Gd₅Mo₂O₁₂ in P1, no. 1
functional: HSE06 hybrid DFT
electronic part of the relative permittivity (εel): 4.60
refraction index: 2.14
birefringence magnitude: 0.320
below-gap reflectance: 0.133
electronic polarizability: 34.1 Å³ per formula unit

Sr₂TeF₂ in I4/mmm, no. 139
functional: r2SCAN meta-GGA
electronic part of the relative permittivity (εel): 4.13
lattice contribution to the static dielectric constant: 7.30
refraction index: 2.03
birefringence magnitude: 0.245
below-gap reflectance: 0.116
electronic polarizability: 13.9 Å³ per formula unit

CaY₂RhO₆ in P2₁/c, no. 14
functional: PBEsol+U
electronic part of the relative permittivity (εel): 6.18
lattice contribution to the static dielectric constant: 16.5
refraction index: 2.49
birefringence magnitude: 0.202
below-gap reflectance: 0.182
electronic polarizability: 18.7 Å³ per formula unit

Zn₂InCr₃S₈ in R3̄m, no. 166
functional: HSE06 hybrid DFT
electronic part of the relative permittivity (εel): 7.13
refraction index: 2.67
birefringence magnitude: 0.073
below-gap reflectance: 0.207
electronic polarizability: 42.2 Å³ per formula unit

TlC₃H₂Se in P1̄, no. 2
functional: r2SCAN meta-GGA
electronic part of the relative permittivity (εel): 6.07
lattice contribution to the static dielectric constant: 9.45
refraction index: 2.46
birefringence magnitude: 0.145
below-gap reflectance: 0.179
electronic polarizability: 16.5 Å³ per formula unit

orthorhombic barium fluoride in Pnma, no. 62
functional: HSE06 hybrid DFT
electronic part of the relative permittivity (εel): 2.38
refraction index: 1.54
birefringence magnitude: 0.004
below-gap reflectance: 0.046
electronic polarizability: 4.03 Å³ per formula unit
experiment: refractive index 1.518 (PbCl2 type, at 589 nm); BaF2 (Fm-3m): electronic permittivity 2.1

FeOF in P42/m
functional: HSE06 hybrid DFT
electronic part of the relative permittivity (εel): 4.00
refraction index: 2.00
birefringence magnitude: 0.205
below-gap reflectance: 0.111
electronic polarizability: 3.91 Å³ per formula unit

ordered inverse spinel magnesium orthotitanate
functional: HSE06 hybrid DFT
electronic part of the relative permittivity (εel): 3.57
lowest zone-centre optical mode frequency: 130 1/cm
highest optical phonon frequency for q → 0 including the nonanalytic term: 797 1/cm